{"formula": "ZrRuPtSi2", "sg": "I-4m2, No. 119", "xc": "DFT-PBEsol", "resistivity times mean free path, ρλ (in the basal plane) [10⁻¹⁶ Ω m²]": 16.16, "resistivity times mean free path, ρλ (along c) [10⁻¹⁶ Ω m²]": 9.209, "Poisson's ratio (Hill average)": 0.293, "longitudinal speed of sound in a polycrystal [km/s]": 5.971, "transverse speed of sound in a polycrystal [km/s]": 3.228, "elastic Debye temperature [K]": 431.5}
{"formula": "NiAs-type SnCu", "sg": "P63/mmc, No. 194", "case": "at 2 GPa", "xc": "DFT-PBEsol", "resistivity times mean free path, ρλ (in the basal plane) [10⁻¹⁶ Ω m²]": 8.367, "resistivity times mean free path, ρλ (along c) [10⁻¹⁶ Ω m²]": 10.07}
{"formula": "TiNbRu2", "sg": "P4/mmm", "xc": "DFT-r2SCAN", "resistivity times mean free path, ρλ (in the basal plane) [10⁻¹⁶ Ω m²]": 9.334, "resistivity times mean free path, ρλ (along c) [10⁻¹⁶ Ω m²]": 13.58}
{"formula": "bcc Rb", "case": "+1.6% biaxial strain in the (111) plane", "xc": "vdW-DF-cx", "resistivity times mean free path, ρλ (in the basal plane) [10⁻¹⁶ Ω m²]": 22.16, "resistivity times mean free path, ρλ (along c) [10⁻¹⁶ Ω m²]": 22.24, "energy relative to the unstrained cell [meV/atom]": 1.065, "mean in-plane stress, positive in tension [GPa]": 0.180}
{"formula": "TiIrAl2", "sg": "I-4m2, No. 119", "case": "on the lattice of TiAgAl2", "xc": "DFT-PBEsol", "resistivity times mean free path, ρλ (in the basal plane) [10⁻¹⁶ Ω m²]": 24.63, "resistivity times mean free path, ρλ (along c) [10⁻¹⁶ Ω m²]": 7.253}
{"formula": "RhCu", "sg": "P3m1, No. 156", "case": "on the lattice of AlCu", "xc": "DFT-PBEsol", "resistivity times mean free path, ρλ (in the basal plane) [10⁻¹⁶ Ω m²]": 6.356, "resistivity times mean free path, ρλ (along c) [10⁻¹⁶ Ω m²]": 9.560}
{"formula": "WVGeSi3", "sg": "P4mm, No. 99", "xc": "DFT-PBEsol", "resistivity times mean free path, ρλ (in the basal plane) [10⁻¹⁶ Ω m²]": 16.12, "resistivity times mean free path, ρλ (along c) [10⁻¹⁶ Ω m²]": 45.99, "Poisson's ratio (Hill average)": 0.174, "longitudinal speed of sound in a polycrystal [km/s]": 7.141, "transverse speed of sound in a polycrystal [km/s]": 4.484, "elastic Debye temperature [K]": 619.8}
{"formula": "fluorite-type LaH2", "case": "+3% biaxial strain in the (001) plane, other dimensions held", "xc": "DFT-r2SCAN", "resistivity times mean free path, ρλ (in the basal plane) [10⁻¹⁶ Ω m²]": 18.42, "resistivity times mean free path, ρλ (along c) [10⁻¹⁶ Ω m²]": 17.51, "energy relative to the unstrained cell [meV/atom]": 11.57, "mean in-plane stress, positive in tension [GPa]": 3.866}
{"formula": "Nb2MoCN2", "sg": "P-6m2", "xc": "DFT-PBEsol", "resistivity times mean free path, ρλ (in the basal plane) [10⁻¹⁶ Ω m²]": 14.06, "resistivity times mean free path, ρλ (along c) [10⁻¹⁶ Ω m²]": 108.1, "Poisson's ratio (Hill average)": 0.249, "longitudinal speed of sound in a polycrystal [km/s]": 8.447, "transverse speed of sound in a polycrystal [km/s]": 4.883, "elastic Debye temperature [K]": 735.3}
{"formula": "Ag", "case": "-1% biaxial strain in the (001) plane", "xc": "DFT-PBEsol", "resistivity times mean free path, ρλ (in the basal plane) [10⁻¹⁶ Ω m²]": 8.377, "resistivity times mean free path, ρλ (along c) [10⁻¹⁶ Ω m²]": 8.316, "energy relative to the unstrained cell [meV/atom]": 0.797, "mean in-plane stress, positive in tension [GPa]": -0.839}
{"formula": "TaIrCo2", "sg": "P4/mmm, No. 123", "xc": "DFT-r2SCAN", "resistivity times mean free path, ρλ (in the basal plane) [10⁻¹⁶ Ω m²]": 12.56, "resistivity times mean free path, ρλ (along c) [10⁻¹⁶ Ω m²]": 10.33}
{"formula": "AlB2-type NbB2", "sg": "P6/mmm, No. 191", "xc": "DFT-PBEsol", "resistivity times mean free path, ρλ (in the basal plane) [10⁻¹⁶ Ω m²]": 6.113, "resistivity times mean free path, ρλ (along c) [10⁻¹⁶ Ω m²]": 5.849}
{"formula": "hexagonal VB2", "xc": "DFT-PBE", "resistivity times mean free path, ρλ (in the basal plane) [10⁻¹⁶ Ω m²]": 7.620, "resistivity times mean free path, ρλ (along c) [10⁻¹⁶ Ω m²]": 6.418}
{"formula": "hcp Lu", "case": "+1% uniaxial strain along [0001]", "xc": "DFT-r2SCAN", "resistivity times mean free path, ρλ (in the basal plane) [10⁻¹⁶ Ω m²]": 15.74, "resistivity times mean free path, ρλ (along c) [10⁻¹⁶ Ω m²]": 5.848, "energy relative to the unstrained cell [meV/atom]": 0.759, "uniaxial stress, positive in tension [GPa]": 0.838}
{"formula": "V", "sg": "Im-3m", "case": "-1% biaxial strain in the (001) plane", "xc": "DFT-r2SCAN", "resistivity times mean free path, ρλ (in the basal plane) [10⁻¹⁶ Ω m²]": 3.470, "resistivity times mean free path, ρλ (along c) [10⁻¹⁶ Ω m²]": 3.510, "energy relative to the unstrained cell [meV/atom]": 1.939, "mean in-plane stress, positive in tension [GPa]": -2.418}
{"formula": "γ′-TaCo3", "case": "+2% uniaxial strain along [001]", "xc": "DFT-PBEsol", "resistivity times mean free path, ρλ (in the basal plane) [10⁻¹⁶ Ω m²]": 9.418, "resistivity times mean free path, ρλ (along c) [10⁻¹⁶ Ω m²]": 9.267, "energy relative to the unstrained cell [meV/atom]": 4.042, "uniaxial stress, positive in tension [GPa]": 5.568}